* TiBe [Pm-3m]: DFT (r2SCAN) total spin moment per formula unit 0.00 μB
* MnFeNi4Pd2 [P-4m2]: RPBE (remark: another spin order may be lower) total spin moment per formula unit 9.96 μB
* Zr4C3N [#166]: OFR2 total spin moment per formula unit 0.00 μB
* BaRuO4 [#88]: DFT (r2SCAN) total spin moment per formula unit 0.00 μB
* Pr2CCl2 [#166]: r2SCAN+rVV10 (remark: 4f moments left out) total spin moment per formula unit 0.00 μB
* SrZnAsF [#129]: r2SCAN+rVV10 total spin moment per formula unit 0.00 μB
* Nb5Fe [#123]: r2SCAN+SOC (remark: other calculations of this phase find no net moment) total spin moment per formula unit 0.58 μB
* Ni3Co [#194]: r2SCAN+rVV10 total spin moment per formula unit 4.16 μB
* zinc-blende manganese(II) sulfide: DFT (r2SCAN) total spin moment per formula unit 0.00 μB
* K3Bi2(PO4)3 [#147]: HSEsol total spin moment per formula unit 0.00 μB
* WMoCl6 [#162]: r2SCAN+U+rVV10 total spin moment per formula unit 0.00 μB
* NaSrBiF6 [#143]: DFT (r2SCAN) total spin moment per formula unit 0.00 μB
* copper(II) molybdate [#88]: DFT (r2SCAN) total spin moment per formula unit 0.00 μB
* GdPd7B2 [#21]: DFT (r2SCAN) (remark: the magnetic order is undecided) total spin moment per formula unit 0.00 μB
* MoOF2 [Cmcm]: r2SCAN+U+rVV10 total spin moment per formula unit 0.00 μB
* CdSnP2S6 [#163]: DFT (r2SCAN) total spin moment per formula unit 0.00 μB
* CuPb3O4 [#42]: PW91 total spin moment per formula unit 0.00 μB
* BaCu2P4 [#70]: DFT (r2SCAN) total spin moment per formula unit 0.00 μB
* half-Heusler HfRhSb: DFT (r2SCAN) total spin moment per formula unit 0.00 μB
* Mg2ScNbO6 [#146]: r2SCANh total spin moment per formula unit 0.00 μB
* LiAcF4 [I41/a]: r2SCAN+rVV10 total spin moment per formula unit 0.00 μB
* Cu2CoSe3 [#9]: r2SCAN+rVV10 total spin moment per formula unit 0.00 μB
* scheelite thulium vanadate: DFT (r2SCAN) (remark: other calculations of this phase find no net moment) total spin moment per formula unit 2.00 μB
* Zn2MnWN4 [#121]: DFT (r2SCAN) total spin moment per formula unit 0.00 μB